Calculated properties

platinum rhodium oxide (PtRh2O4) (R-3m, no. 166)
functional: r²SCAN+rVV10
crystal density: 9.61 g/cc
energy above the lowest-energy combination of other phases: 113 meV per atom
cohesive energy (E_coh): 4.91 eV atom⁻¹
DOS(E_F): 0.55 per eV per atom